Ge3CSi12 (I-4m2) | PET-MAD-S 1.6 (machine-learned potential) | unit-cell volume: 611.4 Å³ | number of atoms in the cell: 32 | volume per atom: 19.11 Å³
Zr4AlC2Sb (P-6m2) | r2SCAN | conventional cell volume: 141.5 Å³ | number of formula units Z: 1
wurtzite MgTe (P63mc) | PBE | cell volume (4 atoms): 137.5 Å³ | volume per atom: 34.37 Å³
Ba2HoCu3O6 (P4/mmm) | HSE06 | cell volume: 175.9 Å³ | number of formula units Z: 1